Computed values

trigonal ScInN2 in P3m1, at a pressure of 4 GPa | r2SCAN meta-GGA | relative change in volume ΔV/V_0 -2.747 %
chalcopyrite CdGeAs2 in I-42d, at 1 GPa | r2SCAN meta-GGA | relative change in volume ΔV/V_0 -1.540 %